Simulation summary

Crystal; Symmetry; System; Functional; Remark; Net magnetic moment [μB/atom]
Mn₃B₂; P4/mbm; -; r²SCAN; -; 1.12
Hf₅Ir₃B; P6₃/mcm; -; GGA-PBEsol; -; 0.00
Lu2HfIr3Co3In3; Imm2; -; optB88-vdW; not the ground state; 0.10
CaCo6Ga6; Immm; -; r²SCAN; -; 0.74
LaCoGe₃; I4mm; -; r2SCAN+D3; -; 0.00
SrTi₂H₆; I4₁md; -; r²SCAN; -; 0.00
Nb₂WO₃; P4/mmm; -; r²SCAN; -; 0.00
Ta3Cr2Ru; P4/mmm; -; r²SCAN; -; 0.14
InGeO; P2₁/m; -; r²SCAN; -; 0.00
MnIn₂VCl₆; P1̄; -; r2SCAN+U; -; 0.80
Zr₄InSi₄; Immm; -; r²SCAN; -; 0.00
Fe₂Mo; P6₃/mmc; (112̄0) biaxial strain, ε = +1.5%; vdW-DF2; doubtful; 0.41
Co₂P; Pnma; -; r²SCAN; -; 0.00
GaBN₂; P2₁; -; r²SCAN; -; 0.00
Na2NpPuCl8; P2/m; -; r2SCAN+U; -; 0.08
Cr₂Co₉Ni; P4/mmm; -; r²SCAN; -; 0.69
Na₂CrF₄; P2₁/c; (010) surface, 18.7-Å-thick slab; HSEsol; -; 0.57
C₁₀H₁₂Cl₂CuN₄O₂; P1̄; -; r2SCAN+rVV10; -; 0.00
Li₂MoF₆; P312; (0001) biaxial strain, ε = -0.5%; HSE; -; 0.22
Eu₃In₂P₄; Pnnm; -; BEEF-vdW; -; 2.33
La₂Ni₄Sn₃Ge; P4̄m2; -; r²SCAN; -; 0.00
Gd₂HgO₄; C2/m; -; r²SCAN; -; 0.00
SrRh₂As₂; P4/nmm; -; r²SCAN; -; 0.06
CaCo2Ga3; P6/mmm; -; r²SCAN; -; 0.00
MgRh₆Ge₃P; P6̄m2; -; r²SCAN; -; 0.00
Li₆Be₃(BO₃)₄; P1̄; -; r²SCAN; -; 0.00
AgCu2SbS4; I-42m; -; r2SCAN+rVV10; -; 0.00
Cu2MoBr6; R-3; sheet, 1 layer; PBEsol+SOC; -; 0.22
Gd₆Ga₂CO; Fm3̄m; -; GGA-PBEsol; -; 4.28
Zr₃Mn₂Pd; P4/mmm; -; r²SCAN; -; 0.75
NaLiMn₂Br₆; R3; -; r2SCAN+U+rVV10; -; 0.00
MoWFe2As4; Pm; -; DFT-LDA; -; 0.51